First-principles data

Within EAM (force field), CoCu3Al3 (space group R3m) (remark: doubtful: it relaxed to a cell whose proportions differ from the given one's by over 8%) is found to have a volume of the conventional unit cell (hexagonal axes, 21 atoms) of 291.1 Å³.
InVC2 (space group P63mc) was studied in PET-OMat-S+D3(BJ) (machine-learned potential), where its volume of the unit cell equals 110.3 Å³ and its number of atoms in the cell equals 8.
TiNb3Te6 (space group P6322) was studied in r2SCAN+rVV10, where its volume of the conventional unit cell (20 atoms) equals 503.2 Å³.
Within SCAN+rVV10, CGe2Si5 (space group Pmm2) is found to have a unit cell volume of 141.3 Å³ and a number of atoms in the cell of 8.
InAl3As4 (space group Amm2) was studied in MACE-MPA-0 (machine-learned potential), where its unit cell volume equals 396.0 Å³ and its number of formula units Z equals 2.
V2Ni9Ge (space group P4/mmm) was studied in DFT-r2SCAN, where its conventional cell volume equals 131.5 Å³, its number of formula units Z equals 1 and its volume per atom equals 10.96 Å³.
Within DFT-r2SCAN, BeCdHgTe3 (space group Cm) is found to have a unit cell volume of 366.4 Å³, a number of formula units Z of 2 and a volume per atom of 30.54 Å³.
Within DFT-HSE06, In2AlGaSe4 (space group Cm) is found to have a cell volume V of 452.1 Å³, a number of formula units Z of 2 and a volume per atom of 28.26 Å³.
CsCm2Br6 (space group P-31m) was studied in r2SCAN+rVV10, where its unit-cell volume (9 atoms) equals 370.3 Å³.
Ca3MgPd2 (space group Immm) was studied in DFT-r2SCAN, where its unit-cell volume equals 301.8 Å³ and its number of formula units Z equals 2.
NbRuSi (space group Ima2) was studied in DFT-r2SCAN, where its unit cell volume equals 526.7 Å³ and its number of atoms in the cell equals 36.
Within DFT-HSE06, BaAgBiTe3 (space group P21/m) is found to have a cell volume of 417.6 Å³ and a number of atoms in the cell of 12.
Within r2SCAN+D3(BJ), TaReS2Te2 (space group P-6m2) is found to have a unit cell volume of 126.8 Å³ and a number of atoms in the cell of 6.
Within DFT-PBEsol, Ca2Mg3La (space group P4/mmm) is found to have a unit-cell volume (6 atoms) of 180.9 Å³.
Ho3Pt2Al7 (space group R-3m) was studied in DFT-r2SCAN, where its cell volume (hexagonal axes, Z = 3) equals 667.4 Å³.
Within r2SCANh, Pd2P4S11O (space group P2) is found to have a conventional cell volume (18 atoms) of 387.2 Å³.
Within DFT-r2SCAN, FeNiAl5 (space group Cmcm) is found to have a cell volume V of 763.3 Å³ and a number of formula units Z of 8.
Within BEEF-vdW, BeZnSn2As4 (space group I-4) is found to have a cell volume (16 atoms) of 398.6 Å³.
Within r2SCAN+D3(BJ)-ATM, laitakarite (Bi4Se3) is found to have a cell volume (hexagonal axes) of 647.5 Å³ and a number of atoms in the cell of 21.
Zn2SeTe (space group P3m1) was studied in Stillinger-Weber (force field), where its conventional cell volume equals 102.5 Å³ and its number of formula units Z equals 1.
La2GaAlO6 (space group C2/m) was studied in DFT (LDA), where its cell volume V equals 219.2 Å³, its number of formula units Z equals 2 and its volume per atom equals 10.96 Å³.
MnAlSi (space group I4mm) was studied in DFT-r2SCAN, where its cell volume V (Z = 2) equals 71.22 Å³.
PdAg2 (space group Pnma) was studied in EAM (force field), where its volume of the unit cell equals 198.0 Å³ and its number of formula units Z equals 4.
defect chalcopyrite HgIn2Te4 (space group I-4) was studied in DFT-PBE, where its cell volume V equals 521.1 Å³ and its number of atoms in the cell equals 14.
rock-salt ZrN (space group Fm-3m) was studied in r2SCAN+D3, where its volume of the conventional unit cell (8 atoms) equals 95.44 Å³.
Within DFT-r2SCAN, Na2VO2 (space group C2/m) is found to have a volume of the unit cell (Z = 4) of 275.8 Å³ and a volume per atom of 13.79 Å³.
Within PET-OMat-S (machine-learned potential), TiRhPdGa (space group F-43m) is found to have a unit cell volume (Z = 4) of 238.1 Å³.
Within SevenNet-l3i5 (machine-learned potential), La4NiPt3Sn2 (space group Cm) (remark: doubtful: it relaxed to a cell whose proportions differ from the given one's by over 8%) is found to have a unit cell volume of 496.0 Å³ and a number of formula units Z of 2.
Within DFT-r2SCAN, NpNi2BN (space group Cmcm) is found to have a unit cell volume of 226.6 Å³ and a number of atoms in the cell of 20.
Na2SrSbH (space group P4/mmm) was studied in DFT-HSE06, where its unit cell volume equals 119.4 Å³ and its number of formula units Z equals 1.
Al2NP (space group P3m1) was studied in PET-MAD-S 1.6 (machine-learned potential), where its volume of the conventional unit cell equals 59.58 Å³ and its number of atoms in the cell equals 4.
Within MACE-MPA-0 (machine-learned potential), Sn6C5Si5 (space group P3m1) is found to have a cell volume (Z = 1) of 298.6 Å³ and a volume per atom of 18.66 Å³.